Ca2Mg3Pd4 [Cmce]
functional: DFT-r2SCAN
mean Bader basin volume V<sub>Bader</sub> of Ca: 14.3 Å3
mean Bader basin volume V<sub>Bader</sub> of Mg: 7.0 Å3
mean Bader basin volume V<sub>Bader</sub> of Pd: 32.0 Å3

Cu<sub>4</sub>CdZnSn<sub>2</sub>S<sub>8</sub> [No. 111], Li at the Cd position (Li<sub>Cd</sub>), in the growth environment that most promotes this defect
functional: r2SCAN with HSE06 band edges
defect formation energy of the 0 charge state for E<sub>F</sub> at the valence band edge: 0.76 eV
defect formation energy of the -1 charge state for E<sub>F</sub> at the valence band edge: 0.82 eV

C16H12Br2CuN4 [P-1]
functional: r2SCAN+rVV10
E above hull: 227 meV/atom
cohesive energy per atom: 5.11 eV/atom
D<sub>calc</sub>: 2.13 g/cm^3

Ca<sub>3</sub>RhZn<sub>3</sub> [No. 12]
functional: DFT-r2SCAN
unscreened plasma energy of the conduction electrons: 3.33 eV
smallest principal Drude plasma energy ħω_p: 2.48 eV
energy of the lowest plasmon mode: 10.88 eV
localized surface plasmon resonance quality factor −ε<sub>1</sub>/ε<sub>2</sub> at 633 nm: 0.66
solar absorptance at zero transmittance: 34 %
daylight transmission at 10 nm thickness: 37 %

TiNiRuZn [Pmmm]
functional: DFT-r2SCAN
magnitude of e²qQ/h at the Ni site: 11.0 MHz
Ni NQR frequency ν<sub>NQR</sub> (highest line): 6.23 MHz
electric field gradient V<sub>zz</sub> at Ru: -10.0 ×10²¹ V/m²
Ru quadrupolar asymmetry parameter η<sub>Q</sub>: 0.70
magnitude of e²qQ/h at the Ru site: 111 MHz
Ru NQR frequency ν<sub>NQR</sub> (highest line): 31.0 MHz

La<sub>2</sub>FePd<sub>3</sub>As<sub>4</sub> [No. 115]
functional: DFT-r2SCAN
E<sub>f</sub>: -0.91 eV/atom

NaMgBO3 [C2/c]
functional: DFT-r2SCAN
a-axis CTE at 300 K: 15.0 ppm/°C
axial thermal expansivity (1/b)(db/dT) at 300 K: 4.5 ppm/°C
coefficient of thermal expansion (CTE) in the c direction at 300 K: 18.5 ppm/°C

Ag<sub>2</sub>CuSbTe<sub>4</sub> [No. 121]
functional: r2SCAN+rVV10
plasma frequency: 2.09 eV
r.m.s. Fermi speed: 4.08 ×10⁵ m/s
ρ<sub>0</sub> × λ: 47.8 ×10⁻¹⁶ Ω m²
ω<sub>p</sub>,min: 1.71 eV
plasma frequency along the direction where it is highest: 2.25 eV
resistivity scaling figure of merit ρλ for the best axis: 41.2 ×10⁻¹⁶ Ω m²

WN [Pm-3m], (100) surface
functional: DFT-r2SCAN
remark: on the WN2 side of (100), O next to W, H to N
dissociative chemisorption energy of H<sub>2</sub>O with fragments on neighbouring sites at the r²SCAN level: -0.91 eV

Ag<sub>2</sub>Rh<sub>3</sub>O<sub>8</sub> [No. 12]
functional: DFT-r2SCAN
cell volume per atom: 12.5 Å³/atom

ScNi<sub>6</sub>Zn<sub>6</sub> [No. 71]
functional: DFT-r2SCAN
D<sub>calc</sub>: 7.89 g/cm^3
decomposition energy (negative if stable): 41 meV/atom
cohesive energy per atom: 3.41 eV/atom
density of states at the Fermi level: 0.47 per eV per atom

Se [No. 63]
functional: optB88-vdW
lowest optical phonon frequency at Γ (imaginary shown as negative): 28.60 cm-1

Ti<sub>4</sub>ZnAlO<sub>2</sub> [No. 187]
functional: DFT-r2SCAN
K<sub>0</sub>: 161 GPa

Sr<sub>4</sub>ZnAl [No. 123]
functional: DFT-PBEsol
Hill-averaged shear modulus G<sub>H</sub>: 14.73 GPa
aggregate Young's modulus Y (VRH): 35.64 GPa
second-order elastic constant C<sub>11</sub>: 41.57 GPa
second-order elastic constant C<sub>12</sub>: 10.79 GPa
second-order elastic constant C<sub>13</sub>: 12.48 GPa
second-order elastic constant C<sub>33</sub>: 30.67 GPa

Mo<sub>3</sub>Se<sub>4</sub>Te<sub>2</sub> [No. 164]
functional: DFT-HSE06
density of states within about 0.2 eV of the Fermi energy: 0.229 states/eV per atom

Cu2HgSnTe4 [I-42m], Zn substituting for Hg, 1 in 4
functional: WC
remark: doubtful: it includes the strain energy of another functional's geometry
substitution energy E<sub>sub</sub>: -0.11 eV

K<sub>2</sub>Na<sub>2</sub>MgZn<sub>3</sub>P<sub>4</sub> [No. 42]
functional: MACE-MPA-0 (machine-learned potential)
lowest optical phonon frequency at Γ (imaginary shown as negative): 83.40 cm-1

YbFe<sub>2</sub>Si<sub>2</sub> [No. 139]
functional: DFT-r2SCAN
C<sub>abs</sub>/V of a small sphere in water (400–700 nm): 19 μm²/μm³
C<sub>abs</sub>/V of a small sphere in water (700–1350 nm): 6.4 μm²/μm³

CaU(PO<sub>4</sub>)<sub>2</sub> [No. 62]
functional: r2SCAN+U
11 component of the elastic stiffness tensor in Voigt notation: 228 GPa
12 component of the elastic stiffness tensor in Voigt notation: 37.1 GPa
13 component of the elastic stiffness tensor in Voigt notation: 72.4 GPa
22 component of the elastic stiffness tensor in Voigt notation: 263 GPa
23 component of the elastic stiffness tensor in Voigt notation: 78.9 GPa
33 component of the elastic stiffness tensor in Voigt notation: 291 GPa

Ru<sub>2</sub>GeSi [No. 4]
functional: DFT-r2SCAN
D<sub>calc</sub>: 9.181 g/cm^3
mean NN distance: 2.412 angstrom
a-axis lattice constant: 4.776 angstrom
lattice parameter b: 4.785 angstrom
cell parameter along the c axis: 4.794 angstrom
∠(a, c) of the conventional cell: 90.99 deg

K2GeTeO6 [R3]
functional: r2SCAN shifted to the HSE06 gap
direct optical absorption onset E<sub>onset</sub> at 1 μm⁻¹: 5.38 eV
calculated absorption threshold measured from the band-gap energy: 0.59 eV
direct optical absorption onset E<sub>onset</sub> at 10 μm⁻¹: 5.62 eV
absorption coefficient at 589 nm from direct transitions: 0.00 per μm
ideal solar cell efficiency for a 0.5 μm thick absorber with direct absorption only: 0.0 %

La<sub>2</sub>PtZn<sub>3</sub>Al<sub>4</sub> [No. 115]
functional: DFT-r2SCAN
ε<sub>2</sub> at 0.5 eV excluding the intraband (Drude) term: 64
ε<sub>2</sub> at 0.75 eV excluding the intraband (Drude) term: 32
ε<sub>2</sub> at 1 eV excluding the intraband (Drude) term: 25
ε<sub>2</sub> at 1.25 eV excluding the intraband (Drude) term: 21
ε<sub>2</sub> at 1.5 eV excluding the intraband (Drude) term: 25
ε<sub>2</sub> at 2 eV excluding the intraband (Drude) term: 23

Cd<sub>2</sub>Mg<sub>6</sub>S<sub>5</sub>Te<sub>3</sub> [No. 156], (0001)-plane biaxial strain: -0.5%
functional: DFT-PBEsol
electron effective mass: 0.21 m₀

KPO2F2 [Pnma], holes
functional: HSE06+SOC
remark: The holes are so heavy that they may hop rather than move in bands, which the calculation assumes
thermopower at 600 K for a doping level of 1e+18 cm⁻³: 807 μV/K
thermopower at 600 K for a doping level of 1e+19 cm⁻³: 609 μV/K
thermopower at 600 K for a doping level of 1e+20 cm⁻³: 410 μV/K
thermopower at 600 K for a doping level of 1e+21 cm⁻³: 209 μV/K

CuPd<sub>2</sub>O<sub>3</sub> [No. 66]
functional: r2SCAN+rVV10
D<sub>calc</sub>: 7.65 g/cm^3
decomposition energy (negative if stable): 0 meV/atom
cohesive energy per atom: 4.28 eV/atom

CaFeN [No. 131]
functional: DFT-PBEsol
net spin moment: 0.00 Bohr magnetons per atom

WMo<sub>8</sub> [No. 139]
functional: DFT-PBEsol
remark: without LO-TO splitting
maximum zone-center phonon frequency (no LO-TO splitting): 260 cm-1

Sc<sub>3</sub>C<sub>4</sub> [No. 128], (1 0 0) facet, terminated by C (out of ScC<sub>3</sub>), with 2 Sc, ScC<sub>2</sub> (out of ScC<sub>3</sub>) and 2 C beneath
functional: DFT-r2SCAN
E<sub>surf</sub>: 1.50 J/m^2

Mn<sub>12</sub>Zn<sub>4</sub>CN<sub>3</sub> [No. 123]
functional: DFT-r2SCAN
number of 3d electrons per manganese atom in filled states: 5.6
Mn 3d-band center vs. E<sub>F</sub> (occupied states): -3.03 eV
number of 3d electrons per zinc atom in filled states: 10
Zn 3d-band center vs. E<sub>F</sub> (occupied states): -7.53 eV
number of 2p electrons per carbon atom in filled states: 3.6
C 2p-band center vs. E<sub>F</sub> (occupied states): -4.94 eV

Ca<sub>2</sub>RhF<sub>8</sub> [No. 12]
functional: DFT-r2SCAN
11 component of the elastic stiffness tensor in Voigt notation: 140 GPa
12 component of the elastic stiffness tensor in Voigt notation: 25.2 GPa
13 component of the elastic stiffness tensor in Voigt notation: 61.3 GPa
22 component of the elastic stiffness tensor in Voigt notation: 129 GPa
23 component of the elastic stiffness tensor in Voigt notation: 40.1 GPa
33 component of the elastic stiffness tensor in Voigt notation: 129 GPa

Pt2Ag2Au3 [C2/m]
functional: DFT-r2SCAN
C<sub>abs</sub>/V of a small sphere in water (400–700 nm): 19 μm²/μm³
C<sub>abs</sub>/V of a small sphere in water (700–1350 nm): 5.0 μm²/μm³

TaV<sub>2</sub>Te<sub>6</sub> [No. 12]
functional: r2SCAN+rVV10
d(log moment)/d(log volume): 0.59
B: 32.8 GPa